Computed values

Compound  Space group  Case  Functional  Remark  Result  lab value
scandium oxysulphide (Sc2O2S)  P63/mmc  -  r²SCAN, harmonic  -  ratio of the lowest phonon gap's upper edge to its lower (1 if there is no gap) by r2SCAN 1; zero-point energy by r2SCAN 62.1 meV per atom; vibrational entropy at 298 K by r2SCAN 90.0 J/(mol K)  standard entropy 90.8 J/(mol K) (hexagonal, 298 K)
Nb10V14InSn7H2  Cmmm  double counting: fixed, bands: pbesol, kelvin: 600  PBEsol+DMFT at 600 K with a fixed double counting  -  magnetic ions' share of the states at the poorer edge of the gap by DMFT, taken as 0 if there is no gap or a wide band sets it 0.00 %; electronic heat capacity coefficient by DMFT 177 mJ/(mol K²)  -
Nb2FeB2  Immm  -  r²SCAN  -  energy above hull 73 meV/atom; cohesive energy 6.59 eV/atom; states at Fermi level 0.34 per eV per atom; unenhanced Sommerfeld coefficient 4.00 mJ/(mol K²); density 7.71 g/cm³  -
TiPtAu(110)  I4mm  4.7 Å slab  PBEsol+DMFT  -  electronic heat capacity coefficient γ 6.276 mJ/(mol K²)  -
non-crystalline Ge–Sb–Te (12 at.% Ge, 48 at.% Sb and 40 at.% Te)  -  -  r²SCAN+rVV10  a learned potential made the glass  vibrational entropy at 300 K 5.82 k_B per atom; zero-point energy 18.5 meV/atom  -
LaRu2B6  Immm  -  r²SCAN  -  energy above hull 108 meV/atom; cohesive energy 6.42 eV/atom; states at Fermi level 0.33 per eV per atom; unenhanced Sommerfeld coefficient 7.02 mJ/(mol K²); density 7.26 g/cm³  -
Mg3ZnO4  Pmmm  -  r²SCAN  -  isochoric heat capacity (50 K) 8.0 J/(mol K); isochoric heat capacity (100 K) 43.2 J/(mol K); isochoric heat capacity (200 K) 116.0 J/(mol K); isochoric heat capacity (298 K) 152.8 J/(mol K); isochoric heat capacity (600 K) 185.6 J/(mol K); isochoric heat capacity (1000 K) 194.4 J/(mol K)  -
MnFeCo2  P4/mmm  -  r²SCAN  -  energy above hull 15 meV/atom; cohesive energy 4.54 eV/atom; states at Fermi level 0.32 per eV per atom; unenhanced Sommerfeld coefficient 3.04 mJ/(mol K²); density 8.27 g/cm³  -
WNi12Sn3  P4/mmm  -  r²SCAN  -  energy above hull 24 meV/atom; cohesive energy 4.70 eV/atom; states at Fermi level 0.66 per eV per atom; unenhanced Sommerfeld coefficient 25.0 mJ/(mol K²); density 10.48 g/cm³; formation energy with spin-orbit coupling -0.095 eV/atom  -
MnZnGa2  P4/mmm  -  r²SCAN  -  energy above hull 18 meV/atom; cohesive energy 2.72 eV/atom; states at Fermi level 0.22 per eV per atom; unenhanced Sommerfeld coefficient 2.04 mJ/(mol K²); density 7.33 g/cm³  -
BaCuAgSb2  I-4m2  -  r²SCAN+rVV10  -  energy above hull 84 meV/atom; cohesive energy 3.53 eV/atom; states at Fermi level 0.31 per eV per atom; unenhanced Sommerfeld coefficient 3.65 mJ/(mol K²); density 7.17 g/cm³; formation energy with spin-orbit coupling -0.504 eV/atom  -
Rh2PtGa  P4/mmm  -  r²SCAN  -  energy above hull 49 meV/atom; cohesive energy 5.21 eV/atom; states at Fermi level 0.69 per eV per atom; unenhanced Sommerfeld coefficient 6.52 mJ/(mol K²); density 13.78 g/cm³; formation energy with spin-orbit coupling -0.356 eV/atom  -
Hf4Fe4Cu2Rh2AlIn3  Fmm2  -  PBEsol+DMFT  -  electronic heat capacity coefficient γ 39.26 mJ/(mol K²)  -
NbCuCo4  F-43m  -  PBEsol+DMFT  -  electronic heat capacity coefficient γ 47.058 mJ/(mol K²)  -
ZrRuZn2  Pmmn  -  r²SCAN  -  energy above hull 121 meV/atom; cohesive energy 4.09 eV/atom; states at Fermi level 0.54 per eV per atom; unenhanced Sommerfeld coefficient 5.08 mJ/(mol K²); density 8.62 g/cm³  -
RhPd12Pt3  P4/mmm  -  r²SCAN  -  energy above hull 22 meV/atom; cohesive energy 4.48 eV/atom; states at Fermi level 1.40 per eV per atom; unenhanced Sommerfeld coefficient 52.6 mJ/(mol K²); density 13.64 g/cm³; formation energy with spin-orbit coupling -0.002 eV/atom  -
YNiRhIn  F-43m  -  r²SCAN  -  energy above hull 114 meV/atom; cohesive energy 4.69 eV/atom; states at Fermi level 0.82 per eV per atom; unenhanced Sommerfeld coefficient 7.72 mJ/(mol K²); density 8.61 g/cm³  -
BaAgSb  P-6m2  -  r²SCAN  -  entropy at 298.15 K 143.94 J/(mol K)  -
TaPd12Cu6  R-3  -  r²SCAN  -  energy above hull 33 meV/atom; cohesive energy 4.42 eV/atom; states at Fermi level 0.36 per eV per atom; unenhanced Sommerfeld coefficient 16.0 mJ/(mol K²); density 11.45 g/cm³; formation energy with spin-orbit coupling -0.184 eV/atom  -
LaYGa2O6  C2/c  -  PET-MAD, harmonic, at constant volume, on a structure that the potential relaxed and DFT didn't  -  harmonic heat capacity at 298 K by a learned potential 197 J/(mol K)  -
RhPdPtCu  P4mm  -  r²SCAN  -  energy above hull 45 meV/atom; cohesive energy 4.83 eV/atom; states at Fermi level 0.60 per eV per atom; unenhanced Sommerfeld coefficient 5.68 mJ/(mol K²); density 13.88 g/cm³; formation energy with spin-orbit coupling -0.048 eV/atom  -
HfPdSi  Pnma  -  PET-OMAD-S (machine-learned potential)  -  lowest optical phonon at the zone centre (negative if imaginary) 104.4 cm⁻¹; mean linear thermal expansion coefficient at 300 K 8.878 10⁻⁶/K; mean Grüneisen parameter at 300 K 1.841; heat capacity at constant pressure at 300 K 69.21 J/(mol K); entropy at 298.15 K 91.05 J/(mol K)  -
YNiC2  Amm2  element: Y  a learned potential, harmonic, on a structure that the potential relaxed and DFT didn't  -  ratio of the lowest phonon gap's upper edge to its lower (1 if there is no gap) by a learned potential 1.09; zero-point energy by a learned potential 75.1 meV per atom; vibrational entropy at 298 K by a learned potential 76.0 J/(mol K); mean frequency of Y's vibrations by a learned potential 166 cm⁻¹; root-mean-square displacement of Y along one axis at 298 K by a learned potential 0.063 Å  -
Pt2Co3  R-3m  -  PBEsol+DMFT  -  electronic heat capacity coefficient γ 92.20 mJ/(mol K²)  -
Cr3Ga  Fm-3m  -  r²SCAN  -  energy above hull 21 meV/atom; cohesive energy 3.38 eV/atom; states at Fermi level 0.16 per eV per atom; unenhanced Sommerfeld coefficient 1.48 mJ/(mol K²); density 6.91 g/cm³  -
NbIr4Al5  P4/mmm  -  PBEsol+DMFT  -  electronic heat capacity coefficient γ 6.08 mJ/(mol K²)  -
Ba3MgSn  P21/c  -  r²SCAN  -  energy above hull 59 meV/atom; cohesive energy 2.65 eV/atom; states at Fermi level 0.59 per eV per atom; unenhanced Sommerfeld coefficient 6.95 mJ/(mol K²); density 4.27 g/cm³; formation energy with spin-orbit coupling -0.432 eV/atom  -
LaPd3Ga2  P6/mmm  -  r²SCAN  -  energy above hull 9 meV/atom; cohesive energy 4.49 eV/atom; states at Fermi level 0.46 per eV per atom; unenhanced Sommerfeld coefficient 6.48 mJ/(mol K²); density 9.04 g/cm³  -
GdScGeH  I4/mmm  -  r²SCAN  -  energy above hull 83 meV/atom; cohesive energy 4.35 eV/atom; states at Fermi level 0.31 per eV per atom; unenhanced Sommerfeld coefficient 2.92 mJ/(mol K²); density 6.42 g/cm³  -
MgTa2O6  P42/mnm  -  r²SCAN  -  vibrational entropy (50 K) 13.5 J/(mol K); vibrational entropy (100 K) 41.4 J/(mol K); vibrational entropy (200 K) 107.1 J/(mol K); vibrational entropy (298 K) 166.5 J/(mol K); vibrational entropy (600 K) 298.8 J/(mol K); vibrational entropy (1000 K) 407.7 J/(mol K)  -
TaNbPt2S6Se2  Cm  -  PBEsol+DMFT  -  electronic heat capacity coefficient γ 14.71 mJ/(mol K²)  -
Ba2Ag3GaAl4  P-4m2  -  r²SCAN  -  energy above hull 86 meV/atom; cohesive energy 3.25 eV/atom; states at Fermi level 0.53 per eV per atom; unenhanced Sommerfeld coefficient 12.6 mJ/(mol K²); density 5.49 g/cm³  -